DFT results

## Ti9Co2Ru18B8 [P4/mbm]
r2SCAN results
calculated band gap: 0.0 eV

## Ba5Sr3 [Cmmm]
r2SCAN results
nearest neighbours (Ba–Sr): 4.27 Å
nearest neighbours (Ba–Ba): 4.30 Å

## Rb4SnS4 [P-43n]
r2SCAN+rVV10 shifted to the HSE06 gap results
refractive index at long wavelengths: 1.88
electronic permittivity: 3.54
refractive index at 589 nm: 1.95
Abbe number: 19
onset of direct absorption at 1 per μm: 3.84 eV
calculated onset above band gap: 0.17 eV

## Tl2CuMnBr5 [Cmc21]
r2SCAN+U+rVV10 results
electron mass (along a): 0.37 m_e
electron mass (along c): 0.46 m_e
electron mass (along b): 15 m_e

## CdZnTe2(110) with an Au overlayer
r2SCAN with HSE06 band edges results
remark: this method failed a lab check: a barrier's change between two contacts on one III–V crystal; this method failed a lab check: a barrier's change between two nitrides or other such compounds on Si or Ge
electron barrier: 0.69 eV
hole barrier: 0.78 eV

## FeSbS [P21/c], (100) surface, ending in Sb over Fe
r2SCAN results
work function: 4.8 eV

## Ca(OH)Cl [P63mc]
HSE06 results
calculated least direct gap: 6.90 eV

## CsK2PuF6 [R3]
r2SCAN results
site moments (Pu): 4.37 μB